Calculated properties

compound	symmetry	theory	speed of sound (longitudinal, polycrystalline) [km/s]	shear sound speed (polycrystalline) [km/s]	Debye temperature (elastic) [K]
SrCo4RhP2	Immm, #71	GGA-PBEsol	5.973	3.367	468.7
In4Al2NSb2As3	Pm, #6	GGA-PBEsol	4.182	2.197	247.6